When Li₂CuN in Cmcm is calculated with r2SCAN+rVV10, the net moment per formula unit is 0.00 μB. When Co2Rh5Ir2 in C2/m is calculated with DFT-r2SCAN, the magnetic moment per formula unit is 0.00 μB. We ran r2SCAN+rVV10 on K₂PbUSe₄ in P2/m and found that its total spin moment is 0.00 μB/formula unit. We ran PBE+D3 on EuIn₂As₂ in P6₃/mmc and found that its magnetic moment per formula unit is 6.99 μB. When Li₃La in Cmcm is calculated with DFT-r2SCAN, the total magnetic moment per formula unit is 0.00 μB. When skutterudite CoAs₃ is calculated with r2SCAN+rVV10, the net magnetic moment is 0.00 μB/formula unit. We ran PW91 on B20 MnSi and found that its magnetic moment per formula unit is 0.94 μB. When La₄GaGe₂ in I4̄2d is calculated with DFT-r2SCAN, the total spin moment is 0.00 μB/formula unit. We ran DFT-HSE06 on ErSc3In2N6 in P3m1 (remark: another spin order may be lower) and found that its net magnetic moment per formula unit is 3.0 μB. When TlCdCrI6 in P312 is calculated with vdW-DF2 (remark: another spin order may be lower), the magnetic moment per formula unit is 3.00 μB. We ran r2SCAN+U on ZnNi₂F₆ in P4₂/mnm and found that its total magnetic moment is 0.00 μB/formula unit. We ran DFT-r2SCAN on Ti₂Pd₂Sn in Cmcm and found that its net magnetic moment is 2.10 μB/formula unit. We ran r2SCAN+U+rVV10 on Co8(HPO2Cl)(H2PO2)7Cl8·8H2O in P1 and found that its total spin moment is 0.00 μB per formula unit. We ran DFT-r2SCAN on ScAlO₃ in R3c and found that its magnetic moment is 0.00 μB per formula unit. When Th₇Rh₃ in P6₃mc is calculated with SCAN, the magnetic moment is 0.00 μB per formula unit. When LuY17Ir6O36 in P1 is calculated with r2SCANh, the total spin moment per formula unit is 0.00 μB. When AuNi3 in Pm-3m is calculated with WC (remark: another spin order may be lower), the net magnetic moment is 1.62 μB per formula unit. When ScHf4TaO12 in P21 is calculated with DFT-HSE06, the magnetic moment is 0.00 μB/formula unit. We ran DFT-PBEsol on Mn₂SeSO₈ in Amm2 (remark: another spin order may be lower) and found that its total magnetic moment is 10.00 μB/formula unit. We ran r2SCAN+rVV10 on cubic pyrochlore Y₂Ge₂O₇ and found that its net magnetic moment per formula unit is 0.00 μB. When YOs₂B₂ in Fddd is calculated with DFT-r2SCAN, the net moment per formula unit is 0.00 μB. We ran DFT-PBE on Ca₂MnO₃Br in Cmcm and found that its net moment per formula unit is 0.00 μB. We ran PBE+U on Li₂VOF₄ in Cmcm and found that its magnetic moment is 1.00 μB per formula unit. When Th₂Ru₃Ir₃B₄ in P6/mmm is calculated with DFT-r2SCAN (remark: the magnetic order is undecided), the magnetic moment per formula unit is 0.00 μB. When BaSnB₂Se₆ in R3̄ is calculated with r2SCAN+rVV10, the net magnetic moment is 0.00 μB per formula unit. When α-LiBO₂ is calculated with DFT-r2SCAN, the net magnetic moment is 0.00 μB per formula unit. When NbCo₅ in F4̄3m is calculated with DFT-r2SCAN, the net magnetic moment per formula unit is 7.60 μB. When InTiN2 in Pna21 is calculated with DFT-r2SCAN, the net moment is 0.00 μB per formula unit. We ran r2SCAN+rVV10 on SnO in P31c and found that its magnetic moment per formula unit is 0.00 μB. When Ca₂RuIn in Pmma is calculated with DFT-r2SCAN, the net moment per formula unit is 0.00 μB. We ran r2SCANh on Ho3GaO6 in Cmc21 (remark: 4f moments left out) and found that its net moment per formula unit is 0.00 μB. When Cu₁₅Zn₈GeS₂₄ in P3m1 is calculated with DFT-r2SCAN, the total magnetic moment is 0.00 μB/formula unit.